HSE06 gives an Au-for-Pt substitution (AuPt) (next to 6 Te) in mitrofanovite Pt3Te4 (1 out of 12) (remark: doubtful: it includes the strain energy of another functional's geometry) an energy of substitution of 1.8 eV.
r²SCAN+D4 gives In5Al2P4As3 [R3m, no. 160] (+0.8% isotropic strain within the (0001) plane) a strain energy of 1.464 meV per atom and a direction-averaged in-plane stress σ_ip (positive for tension) of 1.159 GPa.
PBEsol predicts that TaMnIr6 [P4/mmm] (spins parallel) has an a-axis lattice constant of 5.438 Å, a unit cell dimension c of 3.830 Å, a density of 20.37 g/cm3 and an avg. NN distance r_NN of 2.689 Å.
MACE-MPA-0 (machine-learned potential) predicts that CdLuAlSe3Te [P1, no. 1] (remark: without LO-TO splitting) has an ω_max(Γ) of 314 cm^-1.
r2SCAN gives the (10-10) surface of NbMn2 [P63/mmc] an E_vac − E_F of 4.0 eV.
r²SCAN+rVV10 gives RuTeSe [P213] a highest AO figure of merit for longitudinal acoustic waves of 25.10 10⁻¹⁵ s³/kg, a maximum Brillouin figure of merit n⁷p²/(ρv) of 237.9 10⁻⁹ m² s/kg, a mean refractive index change per unit pressure of -8.15 10⁻³ per GPa and a highest photoelastic stress coefficient of 17.02 per TPa.
r²SCAN+U gives Li3Ni4SbO8 [C2/m, no. 12] an absolute value of the spin moment μ_S at the Ni site (SOC included) of 1.67 μ_B and a net spin moment with SOC of 4.00 μB per formula unit.
PET-OMat-S (machine-learned potential) gives Hf5Ni3 [P4/mmm, no. 123] (remark: without LO-TO splitting) an ω_max(Γ) of 152 cm^-1.
r²SCAN+rVV10 with HSE06 band edges predicts that a vacant Sr site (VSr) in Sr3Al2As4 [C2/c, no. 15] (at (0.12, 0.37, 0.54), Wyckoff 8f) (remark: further charges may be stable) has a number of unpaired electrons per defect of charge -1 of 1 and a number of unpaired electrons per defect of charge -2 of 0.00.
r2SCAN predicts that W2MoAl [P42/mmc] has an absorption cross section per particle volume (C_abs/V) for a small sphere immersed in water, 400 to 700 nm of 9.2 μm²/μm³ and an absorption cross section per particle volume (C_abs/V) for a small sphere immersed in water, 700 to 1350 nm of 3.6 μm²/μm³.
r2SCAN gives IrAsTe [Pca21, no. 29] (uniaxial strain ∥ [010]: -1.5%) an optical transition energy (median) of 3.769 eV, a strain energy of 4.289 meV per atom and a uniaxial stress (+ tensile, − compressive) of -4.608 GPa.
r2SCAN gives ordered Ga0.75Al0.25P0.25As0.75 [Pmm2, no. 25] (+1% isotropic strain within the (001) plane) a softest optical mode frequency at q = 0 (negative if unstable) of 78.45 cm^-1, a mean high-frequency relative permittivity of 10.21 and a directionally averaged long-wavelength refractive index of 3.195.